Simulation summary

| crystal | symmetry | functional | reflectance dip wavelength [nm] | reflectivity at the dip [%] |
|---|---|---|---|---|
| Ba2Ca6Ir | Fm-3m | r2SCAN | 410 | 41 |
| SrNi$_4$Bi$_{12}$ | #204 | r2SCAN+rVV10 | 500 | 59 |
| SrCoAl$_6$ | #123 | r2SCAN | 730 | 40 |
| Zr$_3$RhAl$_3$Ge$_2$ | #189 | r2SCAN | 480 | 47 |
| Mg$_2$CuAg | #123 | r2SCAN | 660 | 68 |
| Sc$_4$PdPt$_2$Au | #166 | r2SCAN | 440 | 18 |
| La4Ag2GaAl | R-3m | r2SCAN | 630 | 54 |
| PdTe | Fm-3m | r2SCAN | 440 | 35 |
| HfTi$_4$Zn | #123 | r2SCAN | 420 | 47 |
| Sr3Ca2Al5Sn | P-6m2 | r2SCAN | 700 | 51 |
| RhTi3Te6 | R-3 | r2SCAN | 440 | 40 |
| CaFe$_2$Ga$_2$C | #123 | r2SCAN | 580 | 43 |
| Ra$_2$LaIrO$_6$ | #225 | r2SCAN | 420 | 9 |
| SrAgSi | #119 | r2SCAN | 420 | 33 |
| LaZrIr$_2$Zn | #119 | r2SCAN | 720 | 49 |
| ErCu4Au | F-43m, cubic | r2SCAN | 630 | 39 |
| YNiSn2 | Immm | r2SCAN | 400 | 47 |
| SrRh$_6$Sn$_6$ | #71 | r2SCAN | 410 | 44 |
| double perovskite Ba$_2$LuIrO$_6$ | - | r2SCAN | 390 | 7 |
| Ac$_3$Al$_4$Si$_6$ | #164 | r2SCAN | 610 | 42 |
| Sr$_2$Pd$_3$AlSi$_4$ | #115 | r2SCAN | 460 | 34 |
| Nb6InAl | Pm-3 | r2SCAN | 490 | 51 |
| BaSrPd$_4$In$_2$ | #187 | r2SCAN | 440 | 40 |
| MgIr2O6 | P42/mnm | r2SCAN | 600 | 20 |